Calculated properties

Crystal, Symmetry, Theory, Reflectivity (450 nm) [%], Reflectivity (550 nm) [%], Reflectivity (633 nm) [%], Reflectivity (650 nm) [%]
Ca3TiNb3N8, R-3m, DFT-r2SCAN, 36, 33, 30, 29